Compound, Space group, Theory, Result
tetragonal MgBe4TeSe4, "I-4, no. 82", HSEsol, unit cell volume 387.2 Å³; number of atoms in the cell 20; volume per atom 19.36 Å³
orthorhombic Ag2GeS3, "Cmc21, no. 36", r2SCAN+rVV10, unit cell volume (Z = 4) 526.3 Å³; volume per atom 21.93 Å³
orthorhombic TaNbTi2Al12, "Pmmm, no. 47", PBEsol, cell volume 249.6 Å³; number of formula units Z 1
HgTlCl, P4/nmm, HSE12, unit-cell volume 193.6 Å³; number of formula units Z 2; volume per atom 32.27 Å³
monoclinic Ga2Al2AsSb3, "Pm, no. 6", PET-OMAD-S (machine-learned potential), cell volume V 217.1 Å³; number of atoms in the cell 8; volume per atom 27.14 Å³
orthorhombic V2O5, "Pmmn, no. 59", vdW-DF2, unit cell volume (Z = 2) 193.1 Å³
NBrCl, P-1, r2SCAN+D4, unit cell volume (Z = 2) 165.0 Å³
trigonal In3Ga5Se6S2, "P3m1, no. 156", r2SCAN+D3(BJ), cell volume 409.0 Å³; number of formula units Z 1; volume per atom 25.56 Å³